Computed values

## Bi<sub>7</sub>CuNi<sub>8</sub>Y<sub>8</sub> (No. 216)
r2SCAN meta-GGA results
magnetic moment: 0.00 μB/formula unit

## LuCrO3 (Pnma)
r²SCAN+U results
magnetic moment: 0.00 μB/formula unit

## BeClF (No. 33)
r²SCANh results
magnetic moment: 0.00 μB/formula unit

## PtZnO<sub>3</sub> (No. 148)
r²SCAN+rVV10 results
magnetic moment: 0.00 μB/formula unit

## LaBa<sub>2</sub>P<sub>2</sub> (No. 164)
DFT (PBE) results
magnetic moment: 0.00 μB/formula unit

## Pt<sub>5</sub>Fe<sub>2</sub> (No. 15)
r2SCAN meta-GGA results
magnetic moment: 8.50 μB/formula unit

## rutile vanadium dioxide (No. 136)
AM05 results
magnetic moment: 0.98 μB/formula unit

## sodium hexafluorobismuthate (No. 148)
DFT (PBE) results
magnetic moment: 0.00 μB/formula unit

## SrCsI<sub>2</sub>Cl (No. 62)
r²SCAN+rVV10 results
magnetic moment: 0.00 μB/formula unit

## DyLa<sub>3</sub> (No. 139)
r2SCAN meta-GGA results
remark: 4f moments left out
magnetic moment: 0.00 μB/formula unit

## AlSi<sub>3</sub> (No. 122)
r2SCAN meta-GGA results
magnetic moment: 0.00 μB/formula unit

## Ce<sub>2</sub>SiS<sub>5</sub> (No. 14)
r2SCAN meta-GGA results
magnetic moment: 0.50 μB/formula unit

## RuIn<sub>17</sub>Se<sub>27</sub> (No. 1)
r²SCAN+rVV10 results
remark: the magnetic order is undecided
magnetic moment: 0.00 μB/formula unit

## RhCoTi<sub>6</sub> (No. 139)
r2SCAN meta-GGA results
magnetic moment: 0.00 μB/formula unit

## InCo<sub>3</sub> (No. 221)
HSE06 hybrid DFT results
magnetic moment: 4.74 μB/formula unit

## Pt<sub>4</sub>LiCs<sub>7</sub>Br<sub>8</sub>Cl<sub>16</sub> (No. 35)
r2SCAN meta-GGA results
magnetic moment: 0.00 μB/formula unit